{"formula": "silver hexafluoroantimonate(V)", "sg": "No. 206", "xc": "DFT (r2SCAN)", "remark": "has imaginary modes", "most imaginary phonon frequency [cm-1]": -17, "highest phonon frequency [cm-1]": 674, "highest longitudinal phonon frequency at gamma [cm-1]": 674}
{"formula": "Au2GeS3", "sg": "No. 36", "xc": "r²SCAN+rVV10", "remark": "has imaginary modes", "most imaginary phonon frequency [cm-1]": -12, "highest phonon frequency [cm-1]": 423, "highest longitudinal phonon frequency at gamma [cm-1]": 423}
{"formula": "La2CuAsS5", "sg": "Cmc21", "xc": "DFT (r2SCAN)", "remark": "has imaginary modes", "most imaginary phonon frequency [cm-1]": -77, "highest phonon frequency [cm-1]": 328, "highest longitudinal phonon frequency at gamma [cm-1]": 328}
{"formula": "Cs3TbF6", "sg": "Fm-3m", "xc": "DFT (r2SCAN)", "remark": "has imaginary modes", "most imaginary phonon frequency [cm-1]": -88, "highest phonon frequency [cm-1]": 500}
{"formula": "LiNO3·3H2O", "sg": "No. 63", "xc": "r²SCAN+rVV10", "remark": "has imaginary modes", "most imaginary phonon frequency [cm-1]": -157, "highest phonon frequency [cm-1]": 3720, "highest longitudinal phonon frequency at gamma [cm-1]": 3720}
{"formula": "Ba2TiSe4", "sg": "No. 139", "xc": "r²SCAN+rVV10", "remark": "has imaginary modes", "most imaginary phonon frequency [cm-1]": -57}
{"formula": "Ti3Se4", "sg": "No. 12", "xc": "DFT (r2SCAN)", "remark": "has imaginary modes", "most imaginary phonon frequency [cm-1]": -109, "highest phonon frequency [cm-1]": 313}
{"formula": "La2NiO3F2", "sg": "No. 66", "xc": "r²SCAN+U", "remark": "has imaginary modes", "most imaginary phonon frequency [cm-1]": -45, "highest phonon frequency [cm-1]": 583}